DFT results

At the PBE0 level, O vacancy in HfSiO4 (I41/amd) shows a (2+/0) defect level above the top of the valence band of 3.72 eV and a (0/2-) defect level above the top of the valence band of 6.75 eV.
At the HSE06 level, Zr on the K site (ZrK) in B2K2O6Zr (R-3m) shows a (3+/2+) defect level above the top of the valence band of 2.40 eV, a (3+/2+) defect level below the bottom of the conduction band of 2.89 eV, a (2+/+) defect level above the top of the valence band of 3.51 eV, a (2+/+) defect level below the bottom of the conduction band of 1.79 eV, a (+/0) defect level above the top of the valence band of 4.39 eV and a (+/0) defect level below the bottom of the conduction band of 0.91 eV.